Simulation summary

Formula  Symmetry  Method  Remark  Electron mobility at 300 K (along c) [cm²/(V s)]  Hole mobility at 300 K (mean over directions) [cm²/(V s)]  Hole mobility at 300 K (in the basal plane) [cm²/(V s)]  Hole mobility at 300 K (along c) [cm²/(V s)]  Hole mobility at 300 K (along the stress) [cm²/(V s)]  Hole mobility at 300 K (across the stress, on average) [cm²/(V s)]
Sn2GeSi5  P-42m  PBEsol on HSE06 bands + SOC  doubtful  22630  3112  3305  2725  3305  3015